First-principles data

| formula | space group | system | method | remark | result |
|---|---|---|---|---|---|
| ordered ZnTe0.8Se0.2 | P3m1 | electron transport | HSE06 with spin–orbit coupling | - | Seebeck coefficient at 600 K (doping 1e+18 per cm³) -366 μV/K; Seebeck coefficient at 600 K (doping 1e+19 per cm³) -174 μV/K; Seebeck coefficient at 600 K (doping 1e+20 per cm³) -37 μV/K |
| Zn2InO2(PO4) | C2/c | holes | r²SCAN with spin–orbit coupling | - | Seebeck coefficient at 600 K (doping 1e+18 per cm³) 783 μV/K; Seebeck coefficient at 600 K (doping 1e+19 per cm³) 584 μV/K; Seebeck coefficient at 600 K (doping 1e+20 per cm³) 386 μV/K; Seebeck coefficient at 600 K (doping 1e+21 per cm³) 192 μV/K |
| InAsS3 | Cmc2_1 | valence-band holes | r²SCAN with spin–orbit coupling | The undoped crystal's own electrons and holes change the coefficient by 10 μV/K or more up to 10¹⁸ per cm³ at 900 K, and the second set's often at heavier doping and lower temperature too. Those values hang on the gap, and on giving electrons and holes the same relaxation time. r2SCAN usually makes a gap too narrow. HSE06 gives these bands a gap of 1.48 eV | Seebeck coefficient at 600 K (doping 1e+18 per cm³) 676 μV/K; Seebeck coefficient at 600 K (doping 1e+19 per cm³) 478 μV/K; Seebeck coefficient at 600 K (doping 1e+20 per cm³) 283 μV/K; Seebeck coefficient at 600 K (doping 1e+21 per cm³) 109 μV/K |
| Ta2Ru3Sn2 | R3m | electron transport | r²SCAN with spin–orbit coupling | The undoped crystal's own electrons and holes change the coefficient by 10 μV/K or more up to 10¹⁸ per cm³ at 600 K and up to 10¹⁹ at 900 K, and the second set's often at heavier doping and lower temperature too. Those values hang on the gap, and on giving electrons and holes the same relaxation time. HSE06 gives these bands a gap of 0.84 eV | Seebeck coefficient at 600 K (doping 1e+18 per cm³) -337 μV/K; Seebeck coefficient at 600 K (doping 1e+19 per cm³) -352 μV/K; Seebeck coefficient at 600 K (doping 1e+20 per cm³) -175 μV/K; Seebeck coefficient at 600 K (doping 1e+21 per cm³) -68 μV/K |
| LuAl3C3 | P63/mmc | holes | r²SCAN with spin–orbit coupling | The undoped crystal's own electrons and holes change the coefficient by 10 μV/K or more up to 10¹⁹ per cm³ at 600 K and up to 10²⁰ at 900 K, and the second set's often at heavier doping and lower temperature too. Those values, of which some even have their sign reversed, hang on the gap, and on giving electrons and holes the same relaxation time. r2SCAN usually makes a gap too narrow. HSE06 gives these bands a gap of 0.70 eV | Seebeck coefficient at 600 K (doping 1e+19 per cm³) 233 μV/K; Seebeck coefficient at 600 K (doping 1e+20 per cm³) 133 μV/K; Seebeck coefficient at 600 K (doping 1e+21 per cm³) 62 μV/K |
| chalcopyrite cadmium silicon diphosphide | - | electron transport | r²SCAN with spin–orbit coupling | - | Seebeck coefficient at 600 K (doping 1e+18 per cm³) -474 μV/K; Seebeck coefficient at 600 K (doping 1e+19 per cm³) -282 μV/K; Seebeck coefficient at 600 K (doping 1e+20 per cm³) -140 μV/K; Seebeck coefficient at 600 K (doping 1e+21 per cm³) -66 μV/K |
| AgCuCdSiS4 | I-4 | valence-band holes | HSE06 with spin–orbit coupling | - | Seebeck coefficient at 600 K (doping 1e+18 per cm³) 743 μV/K; Seebeck coefficient at 600 K (doping 1e+19 per cm³) 545 μV/K; Seebeck coefficient at 600 K (doping 1e+20 per cm³) 350 μV/K; Seebeck coefficient at 600 K (doping 1e+21 per cm³) 173 μV/K |
| AgCNH2S2 | I-42d | electron transport | HSE06 with spin–orbit coupling | - | Seebeck coefficient at 600 K (doping 1e+18 per cm³) -600 μV/K; Seebeck coefficient at 600 K (doping 1e+19 per cm³) -403 μV/K; Seebeck coefficient at 600 K (doping 1e+20 per cm³) -212 μV/K; Seebeck coefficient at 600 K (doping 1e+21 per cm³) -57 μV/K |
| strontium zinc tungstate | P2_1/c | valence-band holes | HSE06 with spin–orbit coupling | - | Seebeck coefficient at 600 K (doping 1e+18 per cm³) 783 μV/K; Seebeck coefficient at 600 K (doping 1e+19 per cm³) 585 μV/K; Seebeck coefficient at 600 K (doping 1e+20 per cm³) 389 μV/K; Seebeck coefficient at 600 K (doping 1e+21 per cm³) 203 μV/K |
| gray As | R-3m | electrons | HSE06 with spin–orbit coupling | - | Seebeck coefficient at 600 K (doping 1e+18 per cm³) 15 μV/K; Seebeck coefficient at 600 K (doping 1e+19 per cm³) 15 μV/K; Seebeck coefficient at 600 K (doping 1e+20 per cm³) 14 μV/K; Seebeck coefficient at 600 K (doping 1e+21 per cm³) -45 μV/K |
| Ba2Sr3CaMg2Si4O16 | Pm | holes | HSE06 with spin–orbit coupling | - | Seebeck coefficient at 600 K (doping 1e+18 per cm³) 818 μV/K; Seebeck coefficient at 600 K (doping 1e+19 per cm³) 619 μV/K; Seebeck coefficient at 600 K (doping 1e+20 per cm³) 421 μV/K; Seebeck coefficient at 600 K (doping 1e+21 per cm³) 226 μV/K |
| SrYAgSeS2 | Cmcm | electron transport | r²SCAN with spin–orbit coupling | - | Seebeck coefficient at 600 K (doping 1e+18 per cm³) -586 μV/K; Seebeck coefficient at 600 K (doping 1e+19 per cm³) -389 μV/K; Seebeck coefficient at 600 K (doping 1e+20 per cm³) -201 μV/K; Seebeck coefficient at 600 K (doping 1e+21 per cm³) -67 μV/K |
| thallium tantalum selenide | I-43m | valence-band holes | HSE06 with spin–orbit coupling | - | Seebeck coefficient at 600 K (doping 1e+18 per cm³) 736 μV/K; Seebeck coefficient at 600 K (doping 1e+19 per cm³) 537 μV/K; Seebeck coefficient at 600 K (doping 1e+20 per cm³) 340 μV/K; Seebeck coefficient at 600 K (doping 1e+21 per cm³) 150 μV/K |
| ordered CuAlTe1.5S0.5 | C2 | valence-band holes | r²SCAN with spin–orbit coupling | - | Seebeck coefficient at 600 K (doping 1e+18 per cm³) 561 μV/K; Seebeck coefficient at 600 K (doping 1e+19 per cm³) 367 μV/K; Seebeck coefficient at 600 K (doping 1e+20 per cm³) 202 μV/K; Seebeck coefficient at 600 K (doping 1e+21 per cm³) 112 μV/K |
| Zn3BeTe4 | P-43m | holes | HSE06 with spin–orbit coupling | - | Seebeck coefficient at 600 K (doping 1e+18 per cm³) 552 μV/K; Seebeck coefficient at 600 K (doping 1e+19 per cm³) 355 μV/K; Seebeck coefficient at 600 K (doping 1e+20 per cm³) 172 μV/K; Seebeck coefficient at 600 K (doping 1e+21 per cm³) 57 μV/K |
| β-zinc(II) oxalate | - | valence-band holes | r²SCAN with spin–orbit coupling | - | Seebeck coefficient at 600 K (doping 1e+18 per cm³) 769 μV/K; Seebeck coefficient at 600 K (doping 1e+19 per cm³) 571 μV/K; Seebeck coefficient at 600 K (doping 1e+20 per cm³) 372 μV/K; Seebeck coefficient at 600 K (doping 1e+21 per cm³) 176 μV/K |